crystal	space group	method	result
Ru2CeSi2	I4/mmm	PET-OMat-S (machine-learned potential)	unit cell volume 171.5 Å³; number of atoms in the cell 10
Sr2SiGeH12	R-3m	HSE06 hybrid DFT	unit cell volume (hexagonal axes) 483.6 Å³; number of atoms in the cell 48
Sn4C2AsSe	P-6m2	PET-MAD-S 1.6 (machine-learned potential)	volume of the unit cell 149.3 Å³; number of formula units Z 1
Mo4W2TaHf	P4/mmm	AM05	cell volume V 127.8 Å³; number of atoms in the cell 8